crystal & space group & theory & atomisation energy per atom [eV atom⁻¹] & DOS at the Fermi level [per eV per atom] & band-structure Sommerfeld coefficient γ_band [mJ/(mol K²)] & mass density [g cm⁻³] & ΔEf with SOC [eV atom⁻¹] \\
\hline
Mg-In-Sn compound Mg3In6Sn2 & P1 & DFT (r2SCAN) & 2.38 & 0.42 & 10.8 & 5.97 & -0.016 \\